Calculated properties

Task: estimate the r2SCAN+SOC result for Y4BSeS2 [Imma] (Imma order with 46% unlike pairs) (remark: doubtful: it includes the strain energy of another functional's geometry).
Answer: total energy with respect to the Cmmm-ordered phase 44.20 meV atom⁻¹